{"formula": "AgClSSr", "sg": "No. 166", "xc": "r²SCAN+rVV10", "m* of holes parallel to the (001) plane [m_0]": 2.5, "mh* along c [m_0]": 13}
{"formula": "Cs2TeCl4F2", "sg": "I4/mmm", "xc": "r²SCAN+rVV10", "m* of holes parallel to the (001) plane [m_0]": 1.1}
{"formula": "AgCl₆IrK₂", "sg": "No. 148", "xc": "r²SCAN+rVV10", "m* of holes parallel to the (001) plane [m_0]": 2.7, "mh* along c [m_0]": 2.6}
{"formula": "CaGeO₆W", "sg": "No. 163", "xc": "r2SCAN", "m* of holes parallel to the (001) plane [m_0]": 5.6, "mh* along c [m_0]": 3.7}
{"formula": "Ba2AgInTe5", "sg": "Cmc21", "xc": "r²SCAN+rVV10", "effective mass of holes in the a direction [m_0]": 0.39, "mh* along c [m_0]": 1.4, "effective mass of holes in the b direction [m_0]": 32}
{"formula": "C₁₃H₉N₃O₂", "sg": "No. 4", "xc": "r²SCAN+rVV10", "mh at 4° to the (001) plane normal [m_0]": 1.5, "effective mass of holes in the b direction [m_0]": 1.9, "hole effective mass mh* at 4° from [100] [m_0]": 4.0}
{"formula": "KO₅PuRb₂", "sg": "No. 71", "xc": "r2SCAN", "effective mass of holes in the b direction [m_0]": 3.7, "mh* along c [m_0]": 4.7, "effective mass of holes in the a direction [m_0]": 6.6}
{"formula": "BiCa₂PRb₂", "sg": "No. 99", "xc": "r²SCAN+rVV10", "m* of holes parallel to the (001) plane [m_0]": 1.3}
{"formula": "BNGS", "sg": "No. 150", "xc": "r2SCAN", "m* of holes parallel to the (001) plane [m_0]": 18, "mh* along c [m_0]": 2.3}
{"formula": "FMn₂O₃", "sg": "No. 74", "xc": "r²SCAN+U", "mh* along c [m_0]": 1.7, "effective mass of holes in the b direction [m_0]": 2.3, "effective mass of holes in the a direction [m_0]": 3.3}
{"formula": "C₁₆H₁₂Br₂F₂S₂", "sg": "No. 2", "xc": "r²SCAN+rVV10", "hole effective mass at 4° from the b axis [m_0]": 3.1, "valence-band hole effective mass at an angle of 14° to the reciprocal axis a* [m_0]": 7.9, "mh at 3° to the (001) plane normal [m_0]": 19}
{"formula": "AgI₄Pu", "sg": "No. 10", "xc": "r²SCAN+rVV10", "effective mass of holes in the b direction [m_0]": 0.60, "mh at 21° to the (001) plane normal [m_0]": 2.0, "hole effective mass mh* at 21° from [100] [m_0]": 3.0}
{"formula": "PZO", "sg": "No. 8", "xc": "r2SCAN", "effective mass of holes in the b direction [m_0]": 0.52, "mh* along c [m_0]": 0.89, "effective mass of holes in the a direction [m_0]": 1.2}
{"formula": "AgTe₂Tl₃", "sg": "No. 14", "xc": "r²SCAN+rVV10", "valence-band hole effective mass at an angle of 17° to the reciprocal axis a* [m_0]": 0.52, "hole effective mass at 17 degrees from the crystallographic c direction [m_0]": 0.57, "effective mass of holes in the b direction [m_0]": 1.4}
{"formula": "Br₃KNi", "sg": "No. 194", "xc": "r²SCAN+U+rVV10", "m* of holes parallel to the (001) plane [m_0]": 1.5, "mh* along c [m_0]": 7.3}
{"formula": "Li₄NaO₆Re", "sg": "No. 12", "xc": "r2SCAN", "effective mass of holes in the b direction [m_0]": 2.1, "hole effective mass at 19 degrees from the crystallographic c direction [m_0]": 4.0, "valence-band hole effective mass at an angle of 19° to the reciprocal axis a* [m_0]": 12}
{"formula": "C₈H₁₃NO₃S", "sg": "No. 4", "xc": "r²SCAN+rVV10", "effective mass of holes in the a direction [m_0]": 9.0}
{"formula": "Cl₈MgNa₂Pu", "sg": "No. 10", "xc": "r²SCAN+rVV10", "effective mass of holes at an angle of 11° to [101̄] [m_0]": 16, "effective mass of holes in the b direction [m_0]": 17, "effective mass of holes at an angle of 14° to [101] [m_0]": 25}
{"formula": "Bi₂FeO₆Zn", "sg": "No. 146", "xc": "r²SCAN+U", "m* of holes parallel to the (001) plane [m_0]": 2.7, "mh* along c [m_0]": 4.9}
{"formula": "ordered AgIn₀.₅Ga₀.₅Te₂", "sg": "No. 82", "xc": "r²SCAN+rVV10", "m* of holes parallel to the (001) plane [m_0]": 0.55, "mh* along c [m_0]": 0.38}
{"formula": "DyHoK₂O₄", "sg": "No. 10", "xc": "r2SCAN", "effective mass of holes in the b direction [m_0]": 1.5, "effective mass of holes in the a direction [m_0]": 1.5, "hole effective mass mh* normal to the (001) plane [m_0]": 7.1}
{"formula": "K2SeBr6", "sg": "P4/mnc", "xc": "r²SCAN+rVV10", "m* of holes parallel to the (001) plane [m_0]": 1.0, "mh* along c [m_0]": 23}
{"formula": "Br₅CdKSr", "sg": "No. 15", "xc": "r²SCAN+rVV10", "mh at 20° to the (001) plane normal [m_0]": 1.9, "effective mass of holes in the b direction [m_0]": 4.3, "hole effective mass mh* at 20° from [100] [m_0]": 10}
{"formula": "ordered Sr₀.₇₅Ca₀.₂₅ClF", "sg": "No. 99", "xc": "r2SCAN", "m* of holes parallel to the (001) plane [m_0]": 3.3}